Compound & Space group & Functional & Result \\
\hline
orthorhombic In5P2As3 & Imm2 & GFN1-xTB (tight binding) & unit-cell volume 548.0 Å³; number of atoms in the cell 20 \\
orthorhombic tin monosulfide & Pnma & HSE06+D3 & unit-cell volume (8 atoms) 183.2 Å³ \\
trigonal Ca7FeRu16O48 & P-31m & r2SCAN & cell volume (Z = 1) 888.5 Å³ \\
monoclinic Ag2S2O5 & P2_1/c & r2SCAN+rVV10 & unit-cell volume (72 atoms) 998.6 Å³ \\